[r2SCAN] ScRuH3 (Cmc21): energy above hull (E_hull) = 0.0 meV/atom, E_coh = 3.98 eV/atom, D_calc = 5.71 g cm⁻³
[r2SCAN+U] Li2Ni3AsO8 (R-3): valence band effective density of states Nv at 300 K = 9.7e+19 cm⁻³, energy offset ΔE to the next same-spin valence band = 0.00 eV, energy offset to the valence-band maximum of the other spin channel = 1.12 eV